First-principles data

compound	space group	theory	remark	result
orthorhombic PtCoNi14	#38	optPBE-vdW	-	net magnetic moment 10.32 μB/formula unit
CoO2	Ima2	r²SCAN+U	-	net moment per formula unit 0.00 μB
hexagonal UIr3B4	#176	DFT (r2SCAN)	-	magnetic moment 0.00 μB per formula unit
monoclinic CrAu5	#12	hybrid DFT (HSE06)	not the ground state	total magnetic moment 4.54 μB per formula unit
K2CoI3F	Cm	r²SCAN+U	the magnetic order is undecided	total magnetic moment 3.00 μB per formula unit
TaWCr2C4	C2/m	DFT (r2SCAN)	another spin order may be lower	net moment 4.45 μB per formula unit
LiYbRhSb	F-43m	r²SCAN+rVV10	4f moments left out	magnetic moment 0.00 μB per formula unit
tetragonal NaRh2H7	#139	DFT (r2SCAN)	-	magnetic moment 0.00 μB per formula unit
RhZnAl2	P4/mmm	DFT (r2SCAN)	-	total spin moment 0.00 μB per formula unit
HfAl	Pnma	DFT (r2SCAN)	-	total magnetic moment per formula unit 0.00 μB
monoclinic Mn24SnSi7O32F16	#8	r²SCAN+U	-	total spin moment 0.00 μB per formula unit
tetragonal ZrCuSi2	#129	DFT (r2SCAN)	-	magnetic moment per formula unit 0.00 μB
EuFe2P2	I4/mmm	DFT (r2SCAN)	-	net magnetic moment 0.00 μB per formula unit
pyrite-type iron diselenide	-	DFT (r2SCAN)	-	magnetic moment 0.00 μB/formula unit
L12 FePd3	Pm-3m	WC	-	net moment 4.24 μB/formula unit
tetragonal UPS	#129	DFT-PBEsol	-	total magnetic moment 2.00 μB/formula unit
trigonal La6CoGe2S14	#143	DFT (r2SCAN)	-	net moment 3.00 μB/formula unit
hexagonal HoRh6Sb4	#187	DFT (r2SCAN)	4f moments left out	total magnetic moment per formula unit 0.00 μB
orthorhombic Cu2CoAg	#47	LAK	another spin order may be lower	magnetic moment per formula unit 1.97 μB
trigonal K2BaMnBr6	#164	B1WC	another spin order may be lower	net moment per formula unit 5.0 μB
orthorhombic Mn5Pb	#65	optB86b-vdW	another spin order may be lower	total magnetic moment 3.24 μB/formula unit
monoclinic Hg4(HF)(OH)4F4	#4	r²SCAN+rVV10	-	magnetic moment 0.00 μB per formula unit
tetragonal Ba4PdP2	#122	r²SCAN+rVV10	-	total spin moment per formula unit 0.00 μB
UAg2Si2	I4/mmm	PBEsol+SOC	-	magnetic moment 0.00 μB per formula unit